Calculated properties

RbIn2NpI6 (space group R3) by r²SCAN+rVV10 shifted to the HSE06 gap => refractive index at long wavelengths 2.04, electronic permittivity 4.14, refractive index at 589 nm 2.13, birefringence at long wavelengths 0.010, birefringence at 589 nm 0.012, Abbe number 15
In2UMoO8 (space group Cmmm) by r²SCAN+U shifted to the HSE06 gap => refractive index at long wavelengths 2.25, electronic permittivity 5.05, refractive index at 589 nm 2.33, birefringence at long wavelengths 0.291, birefringence at 589 nm 0.390, onset of direct absorption at 1 per μm 1.43 eV
Rb3Ac2BiSe6 (space group C2/m) by r²SCAN+rVV10 shifted to the HSE06 gap => refractive index at long wavelengths 2.38, electronic permittivity 5.64, refractive index at 589 nm 2.56, birefringence at long wavelengths 0.134, birefringence at 589 nm 0.185, Abbe number 9.4
Li2TaNbO6 (space group R3) by r²SCAN shifted to the HSE06 gap => refractive index at long wavelengths 2.13, electronic permittivity 4.53, refractive index at 589 nm 2.19, birefringence at long wavelengths 0.055, birefringence at 589 nm 0.060, Abbe number 28